{"compound": "PbGeSi4N8", "space_group": "I-4", "method": "DFT (PBEsol)", "unit cell volume (Z = 2) [Å³]": 307.3}
{"compound": "BaOs2O8", "space_group": "C2/m", "method": "r2SCAN+rVV10", "unit cell volume [Å³]": 340.1, "number of formula units Z": 2}